Computed values

- NbMnB (space group P-62m): DFT (r2SCAN) wavelength at the reflectance minimum 520 nm, dip reflectivity R_dip 53 %
- Sc2IrPd (space group P4/mmm, tetragonal): DFT (r2SCAN) wavelength at the reflectance minimum 400 nm, dip reflectivity R_dip 28 %
- Sc5Ni2As (space group I4/mcm, tetragonal): DFT (r2SCAN) wavelength at the reflectance minimum 490 nm, dip reflectivity R_dip 40 %
- Sc3Ru2RhSn3 (space group P-62m, hexagonal): DFT (r2SCAN) wavelength at the reflectance minimum 740 nm, dip reflectivity R_dip 39 %
- YPd6O8 (space group Fm-3m, cubic): DFT (r2SCAN) wavelength at the reflectance minimum 500 nm, dip reflectivity R_dip 27 %
- Dy5S7 (space group C2/m, monoclinic): DFT (r2SCAN) wavelength at the reflectance minimum 610 nm, dip reflectivity R_dip 14 %
- La2CuAu (space group Amm2, orthorhombic): DFT (r2SCAN) wavelength at the reflectance minimum 410 nm, dip reflectivity R_dip 36 %
- NdZnSn (space group P63/mmc, hexagonal): DFT (r2SCAN) wavelength at the reflectance minimum 540 nm, dip reflectivity R_dip 47 %
- CuAl2Se4 (space group P-42m, tetragonal): DFT (r2SCAN) wavelength at the reflectance minimum 720 nm, dip reflectivity R_dip 9 %
- EuNi2Ge2 (space group I4/mmm, tetragonal): DFT (r2SCAN) wavelength at the reflectance minimum 520 nm, dip reflectivity R_dip 36 %
- Sc5Rh4Si6 (space group Immm, orthorhombic): DFT (r2SCAN) wavelength at the reflectance minimum 630 nm, dip reflectivity R_dip 42 %
- Y3In3TiSe8 (space group R-3m, rhombohedral): r²SCAN+rVV10 wavelength at the reflectance minimum 620 nm, dip reflectivity R_dip 25 %
- MgNiZn2 (space group I4/mmm, tetragonal): DFT (r2SCAN) wavelength at the reflectance minimum 660 nm, dip reflectivity R_dip 57 %
- Nb2PtTe6 (space group C2/m): r²SCAN+rVV10 wavelength at the reflectance minimum 520 nm, dip reflectivity R_dip 40 %